Simulation summary

Within r2SCAN+U, Fe2Mo2O9 (space group I4/m) is found to have a net magnetic moment μ of 0.00 μ_B/atom.

Within r2SCAN, Rb4Fe10O17 (space group P1) is found to have a net magnetic moment μ of 0.32 μ_B/atom.